Computed values

At the r²SCAN level, SrCa2Pt2 [Cmc21] shows a permittivity at 633 nm (ε1) of -1.8 and a permittivity at 633 nm (ε2) of 12.
According to r²SCAN, SrYAgSe2S [Cmcm] has a rms displacement at 298 K (Ag, a) of 0.123 Å, a rms displacement at 298 K (Ag, b) of 0.121 Å, a rms displacement at 298 K (Ag, c) of 0.110 Å, a rms displacement at 298 K (Sr, a) of 0.099 Å, a rms displacement at 298 K (Sr, b) of 0.106 Å and a rms displacement at 298 K (Sr, c) of 0.147 Å.
According to r2SCAN, against HSE06's band edges, Cd vacancy in MgCdAlSi2N5 [P21] has a defect's deepest level, from the nearer band edge of 1.51 eV.
According to r2SCAN with HSE06 band edges, cobalt incorporated on the germanium sublattice (Co_Ge) in K3Ge(OH)S3·H2O [P-1] (in equilibrium with the phases into which the crystal would decompose) has a formation energy with Fermi level in mid gap of 1.65 eV.
According to r2SCAN with HSE06 band edges, the sodium vacancy (V_Na) in Na3Cd2AsO6 [C2/m] (site 4g at 0 0.34 0, in the growth that favours it most) (remark: further charges may be stable) has a formation energy with Fermi level at valence band top (charge +1) of 2.04 eV, a formation energy with Fermi level at valence band top (charge 0) of 1.49 eV and a formation energy with Fermi level at valence band top (charge -1) of 2.34 eV.
According to r²SCAN, Y3Ag4MnS8 [C2/m] has a net moment of 0.25 μB per atom.
At the PET-OMat-S (machine-learned potential) level, NbPt [Pnma] shows a volume of 16.9 Å³ per atom.
At the r2SCAN+rVV10 level, MnAlTe4 [P2/m] shows a net moment of 0.00 μB per atom.
At the MS0 level, AgMn2InTe4 [I-42m] shows a computed smallest direct gap of 1.431 eV.
According to r²SCAN, NASICON-type NaTi2(AsO4)3 has a shear modulus of 47 GPa and a Young's modulus of 122 GPa.
According to r²SCAN, NaBaGaS3 [Pnma] has an electrons per atom (filled shells, Ba 5p) of 6.0, a band centre from the valence band top (filled shells, Ba 5p) of -12.02 eV, an electrons per atom (filled shells, Ga 4s) of 0.9, a band centre from the valence band top (filled shells, Ga 4s) of -7.34 eV, an electrons per atom (filled shells, Ga 4p) of 1.8 and an electrons per atom (filled shells, S 3p) of 5.0.
According to HSE06, Na3ScCl6 [R3] (on the lattice of Na3LuCl6) has a computed smallest direct gap of 5.795 eV.
According to r²SCAN, Ca4PtO6 [R-3c] has an energy of formation of -2.58 eV per atom.
At the r2SCAN+rVV10 level, Cs3LiPu2Cl9 [P-3m1] shows a sizes of spin moments (with spin-orbit coupling, Pu) of 4.87 μB and a net spin moment (with spin-orbit coupling) of 10.72 μB per formula unit.
According to LDA, Rb2KNF6 [Fm-3m] has a volume of 14.6 Å³ per atom.
At the r2SCAN+U level, Sr2FeTiO6 [P4/mmm] shows an energy of formation of -2.84 eV per atom.